Calculated properties

| formula | space group | theory | mean plasma frequency [eV] |
|---|---|---|---|
| CoScSb | F-43m | r²SCAN, from the Fermi surface | 3.05 |